{"formula": "Cu₃FePt₂", "sg": "No. 70", "xc": "r2SCAN", "site moments (Fe) [μB]": 3.28, "site moments (Pt) [μB]": 0.18}
{"formula": "CoIrMnV", "sg": "No. 47", "xc": "r2SCAN", "site moments (V) [μB]": 0.46, "site moments (Mn) [μB]": 3.53, "site moments (Co) [μB]": 1.68, "site moments (Ir) [μB]": 0.24}
{"formula": "EuLaO₅RaZn", "sg": "No. 69", "xc": "r2SCAN", "site moments (Eu) [μB]": 6.00}
{"formula": "Ru₄ScV₃", "sg": "No. 123", "xc": "r2SCAN", "site moments (Ru) [μB]": -0.12}
{"formula": "Se₆TaV₂", "sg": "No. 12", "xc": "r²SCAN+rVV10", "site moments (Ta) [μB]": 0.10}
{"formula": "C₃₀H₃₂N₆NiO₄P₂S₄", "sg": "No. 2", "xc": "r²SCAN+rVV10", "site moments (Ni) [μB]": 1.49}
{"formula": "AmO₄Yb", "sg": "No. 166", "xc": "r2SCAN", "site moments (Yb) [μB]": -0.92, "site moments (Am) [μB]": 4.18}
{"formula": "Ba₃LiO₆Rh", "sg": "No. 15", "xc": "r2SCAN", "site moments (Rh) [μB]": 0.92}
{"formula": "La3TiN4", "sg": "Pmn21", "xc": "r2SCAN", "site moments (Ti) [μB]": 0.03}
{"formula": "CrMn2CoN", "sg": "P4/mmm", "xc": "r2SCAN", "site moments (Cr) [μB]": -2.33, "site moments (Mn) [μB]": 3.16, "site moments (Co) [μB]": 1.95}
{"formula": "ZrTi2Co", "sg": "P4/mmm", "xc": "r2SCAN", "site moments (Ti) [μB]": -0.09, "site moments (Co) [μB]": 1.40}
{"formula": "Na2SrPuF8", "sg": "I-4m2", "xc": "r²SCAN+U", "site moments (Pu) [μB]": 3.59}
{"formula": "Fe₃PdRh₂", "sg": "No. 123", "xc": "r2SCAN", "site moments (Rh) [μB]": 1.03, "site moments (Pd) [μB]": 0.39}
{"formula": "Ce₃Na₄S₈Th", "sg": "No. 166", "xc": "r2SCAN", "site moments (Ce) [μB]": 1.08, "site moments (Th) [μB]": 0.06}
{"formula": "Ni2PtCu", "sg": "I4/mmm", "xc": "r2SCAN", "site moments (Ni) [μB]": 0.77, "site moments (Pt) [μB]": 0.30}
{"formula": "Co₂LaSi", "sg": "No. 194", "xc": "r2SCAN", "site moments (La) [μB]": -0.10, "site moments (Co) [μB]": 1.59}